Ba2ZnP2 in Ibam, No. 72 by derived from HSE06, and from the study of doping limits (r²SCAN+rVV10, against HSE06's band edges) => separation of the n-type and p-type Fermi-level pinning energies 1.32 eV
Na3Tl2RuO6 in C2/m, No. 12 by DFT-HSE06 => theoretical E_gap 0.0 eV
Cs2CoTiS4 in Fddd, No. 70 by r²SCAN+rVV10 => EFG tensor eigenvalue Vzz for Cs 3.63 ×10²¹ V/m², electric field gradient asymmetry η at the cesium nucleus 0.83, Cs quadrupolar coupling magnitude 0.301 MHz, frequency of the uppermost Cs NQR line 0.060 MHz, EFG tensor eigenvalue Vzz for Co -6.44 ×10²¹ V/m², electric field gradient asymmetry η at the cobalt nucleus 0.17
cubic PrMg (110)/orthorhombic Bi2Al4O9 (010) by r²SCAN+rVV10 => shortest distance across the interface 1.87 Å, interface dipole 1.06 eV
GdCBr in C2/m, No. 12 by r²SCAN+rVV10 => EFG tensor eigenvalue Vzz for Gd -12.9 ×10²¹ V/m², electric field gradient asymmetry η at the gadolinium nucleus 0.16, Gd quadrupolar coupling magnitude 396 MHz, frequency of the uppermost Gd NQR line 199 MHz, EFG tensor eigenvalue Vzz for C -4.79 ×10²¹ V/m², electric field gradient asymmetry η at the carbon nucleus 0.10
In2Ti2O7 in C2/m, No. 12, holes by HSE06 + spin-orbit coupling => thermoelectric power at 900 K and a carrier density of 1e+18 cm⁻³ 853 μV/K, thermoelectric power at 900 K and a carrier density of 1e+19 cm⁻³ 655 μV/K, thermoelectric power at 900 K and a carrier density of 1e+20 cm⁻³ 456 μV/K, thermoelectric power at 900 K and a carrier density of 1e+21 cm⁻³ 258 μV/K
Cs6Co3Br14 in P1, No. 1 by r²SCAN+U+rVV10 => energy above the convex hull 104 meV/atom, mass density 3.99 g/cm³
InRh5S8 in F-43m, No. 216 by DFT-r2SCAN => density of electronic states at εF 0.11 per eV per atom
K2AgF5 in C2/c, No. 15 by DFT-HSE06 => max abs(m) in Ag atomic spheres 0.96 μ_B, max abs(m) in F atomic spheres 0.17 μ_B
rhombohedral KIO3 by r²SCAN shifted to the HSE06 gap => ordinary-ray index of refraction at a wavelength of 589 nm 2.02, nc(589 nm) 1.81 [experiment: KIO3 (monoclinic): refractive index = 1.828 (single crystal, at 589 nm, middle principal value); KIO3 (triclinic, P1): refractive index = 1.8343 (single crystal, at 589 nm, greatest principal value, 298 K)]
BeMg3S4 in I-42m, No. 121 by DFT-PBEsol => elastic-constant Debye temperature TD 414.8 K
RaCaMgBi2 in Cmc2_1, No. 36 by r²SCAN+rVV10 => volume 36 Å3/atom
CsAlTe2 in I4/mcm, No. 140 by TPSS => volume 38 Å3/atom
CaY4Zn5 in P4/mmm, No. 123 by DFT-r2SCAN => imaginary part of the interband dielectric function at 3 eV 13, imaginary part of the interband dielectric function at 5 eV 4.3
ordered Ge0.4Si0.6 in R-3m, No. 166 by DFT-HSE06 => theoretical lowest direct bandgap 1.694 eV
NaBaScSi2O7 in P2_1/m, No. 11, mobile electrons by r²SCAN + spin-orbit coupling => maximum S²σ/τ at 300 K for abs(S) ≥ 100 μV/K 3.1 ×10¹⁰ W/(m K² s), maximum S²σ/τ at 600 K for abs(S) ≥ 100 μV/K 10 ×10¹⁰ W/(m K² s)
Ta3RuAl2C in Fd-3m by DFT-r2SCAN => EFG tensor eigenvalue Vzz for Ta -18.1 ×10²¹ V/m², electric field gradient asymmetry η at the tantalum nucleus 0.68, Ta quadrupolar coupling magnitude 1389 MHz, frequency of the uppermost Ta NQR line 283 MHz, EFG tensor eigenvalue Vzz for Ru -3.75 ×10²¹ V/m², electric field gradient asymmetry η at the ruthenium nucleus 0.00
YPb3 on AlGaN2(10-10) by DFT-r2SCAN => interfacial energy per unit area (γ_int) 0.43 J/m^2
Gd2GeO5 in Pnma, No. 62 by DFT-r2SCAN => me* along b 0.47 mₑ, electron m* (∥ c) 0.53 mₑ, electron effective mass along a 0.60 mₑ
NbW3S3Se5 in P3m1, neutral S vacancy (site 1 of 3), 36-atom cell by rVV10 => DOS within ~0.4 eV of EF 0.333 states/eV per atom
rhombohedral BaBiO3, Bi 4f, reference: bismuth, in space group 166 by DFT-r2SCAN => shift in binding energy 0.33 eV, initial-state contribution to the binding energy shift -0.44 eV, BE shift due to core-hole screening 0.77 eV
ordered Ba0.25Sr0.75PtTe in C2/m, No. 12 by HISS => volume 27 Å3/atom
LaCeMn2Sb2O2 in P4mm, No. 99 by DFT-r2SCAN => Mn quadrupolar coupling magnitude 8.96 MHz, frequency of the uppermost Mn NQR line 2.68 MHz, EFG tensor eigenvalue Vzz for O -0.41 ×10²¹ V/m², electric field gradient asymmetry η at the oxygen nucleus 0.91, O quadrupolar coupling magnitude 0.257 MHz, frequency of the uppermost O NQR line 0.069 MHz
K2SnSeTe in P21/m by DFT-r2SCAN => static relative permittivity 13